At the r2SCAN level, Ti2NiGa3 (Pmm2) shows an unscreened Drude ħω_p of 2.84 eV, a minimum unscreened plasma energy over polarizations of 1.70 eV, a lowest volume plasmon energy Ep of 15.38 eV, a solar-weighted absorptance of an optically thick sample of 45 %, a VLT (10 nm film) of 27 % and a width of the hyperbolic frequency range of 0.00 eV.
According to r2SCAN, Zr3PtAl3 (Cmcm) has an unscreened Drude ħω_p of 3.71 eV, a minimum unscreened plasma energy over polarizations of 2.07 eV, a lowest volume plasmon energy Ep of 16.86 eV, a LSPR quality factor −ε′/ε″ (λ = 633 nm) of 0.01, a solar-weighted absorptance of an optically thick sample of 44 % and a VLT (10 nm film) of 29 %.
At the r2SCAN level, Mg3Ga (Pm-3m) shows an unscreened Drude ħω_p of 7.82 eV, a lowest volume plasmon energy Ep of 12.22 eV, a LSPR quality factor −ε′/ε″ (λ = 633 nm) of 1.5, a solar-weighted absorptance of an optically thick sample of 19 %, a VLT (10 nm film) of 18 % and an interband ε2 averaged over 800–2500 nm of 37.
According to r2SCAN, Sr2CaAu4Ga3 (P-4m2) has an unscreened Drude ħω_p of 4.27 eV, a minimum unscreened plasma energy over polarizations of 3.49 eV, a lowest volume plasmon energy Ep of 11.41 eV, a LSPR quality factor −ε′/ε″ (λ = 633 nm) of 0.75, a solar-weighted absorptance of an optically thick sample of 34 % and a VLT (10 nm film) of 33 %.
At the r2SCAN level, BaGa₂NiZn (No. 123) shows an unscreened Drude ħω_p of 2.99 eV, a minimum unscreened plasma energy over polarizations of 2.68 eV, a lowest volume plasmon energy Ep of 12.18 eV, a solar-weighted absorptance of an optically thick sample of 44 %, a VLT (10 nm film) of 18 % and a width of the hyperbolic frequency range of 0.00 eV.
At the r2SCAN level, CuGa₂Sc (No. 62) shows an unscreened Drude ħω_p of 2.59 eV, a minimum unscreened plasma energy over polarizations of 2.33 eV, a lowest volume plasmon energy Ep of 14.80 eV, a solar-weighted absorptance of an optically thick sample of 43 %, a VLT (10 nm film) of 14 % and a width of the hyperbolic frequency range of 0.00 eV.
At the r2SCAN level, BCo₂Ga₂Sr (No. 123) shows an unscreened Drude ħω_p of 3.08 eV, a minimum unscreened plasma energy over polarizations of 1.54 eV, a lowest volume plasmon energy Ep of 14.41 eV, a solar-weighted absorptance of an optically thick sample of 52 %, a VLT (10 nm film) of 36 % and a width of the hyperbolic frequency range of 0.00 eV.
According to r2SCAN, Ca₂PdSi₂ (No. 12) has an unscreened Drude ħω_p of 3.38 eV, a minimum unscreened plasma energy over polarizations of 2.17 eV, a lowest volume plasmon energy Ep of 13.90 eV, a solar-weighted absorptance of an optically thick sample of 53 %, a VLT (10 nm film) of 34 % and a width of the hyperbolic frequency range of 0.00 eV.
According to r2SCAN+rVV10, CaSb₃Zn₃ (No. 176) has an unscreened Drude ħω_p of 2.48 eV, a minimum unscreened plasma energy over polarizations of 2.06 eV, a lowest volume plasmon energy Ep of 12.94 eV, a solar-weighted absorptance of an optically thick sample of 62 %, a VLT (10 nm film) of 40 % and a width of the hyperbolic frequency range of 0.00 eV.
At the r2SCAN level, tetraberyllium boride (No. 129) shows an unscreened Drude ħω_p of 6.55 eV, a minimum unscreened plasma energy over polarizations of 4.46 eV, a solar-weighted absorptance of an optically thick sample of 43 %, a VLT (10 nm film) of 48 %, a width of the hyperbolic frequency range of 0.61 eV and an interband ε2 averaged over 800–2500 nm of 5.0.
According to r2SCAN, MgOSc₂Ti (No. 123) has an unscreened Drude ħω_p of 1.94 eV, a minimum unscreened plasma energy over polarizations of 1.87 eV, a lowest volume plasmon energy Ep of 7.16 eV, a solar-weighted absorptance of an optically thick sample of 48 %, a VLT (10 nm film) of 32 % and a width of the hyperbolic frequency range of 0.00 eV.
According to r2SCAN, AlAs₃Ni₄ (No. 187) has an unscreened Drude ħω_p of 5.49 eV, a minimum unscreened plasma energy over polarizations of 3.78 eV, a lowest volume plasmon energy Ep of 19.35 eV, a LSPR quality factor −ε′/ε″ (λ = 633 nm) of 0.29, a solar-weighted absorptance of an optically thick sample of 37 % and a VLT (10 nm film) of 28 %.